Q: What does AM05 give for Cs3As [Fm-3m]?
A: The unit cell volume (16 atoms) is 678.3 Å³ and the volume per atom is 42.39 Å³.

Task: estimate the DFT-r2SCAN result for NaAgF3 [C2/c].
Answer: unit cell volume 279.6 Å³ and number of atoms in the cell 20

Q: What does PET-OMat-S (machine-learned potential) give for GdRu2 [Fd-3m]?
A: The unit cell volume is 433.9 Å³, the number of atoms in the cell is 24 and the volume per atom is 18.08 Å³.

Q: What does revPBE give for InGaSb2 [P3m1]?
A: The unit cell volume is 138.4 Å³ and the number of formula units Z is 1.

Q: What does r2SCAN+rVV10 give for Cs2NpCl4F2 [C2/m]?
A: The unit cell volume (18 atoms) is 542.7 Å³ and the volume per atom is 30.15 Å³.

Task: estimate the PET-OMat-S (machine-learned potential) result for ScNi2Si2 [I4/mmm].
Answer: unit cell volume 139.2 Å³ and number of atoms in the cell 10

Task: estimate the DFT-r2SCAN result for Hf5Ru4Ir [P4/mmm].
Answer: unit cell volume (Z = 1) 169.5 Å³

Q: What does r2SCAN+rVV10 give for Nb6I13F [C2221]?
A: The unit cell volume (80 atoms) is 2763 Å³ and the volume per atom is 34.54 Å³.

Task: estimate the DFT-r2SCAN result for In2ScAl2N5 [R3m].
Answer: unit cell volume (hexagonal axes) 397.2 Å³ and number of formula units Z 3

Task: estimate the DFT-HSE06 result for Ti3AlC2 [P63/mmc].
Answer: unit cell volume (12 atoms) 149.9 Å³

Q: What does SevenNet-l3i5 (machine-learned potential) give for W3Ga [Pm-3n]?
A: The unit cell volume is 126.9 Å³ and the number of atoms in the cell is 8.

Q: What does vdW-DF give for Y2PdGe [Amm2]?
A: The unit cell volume (8 atoms) is 191.2 Å³.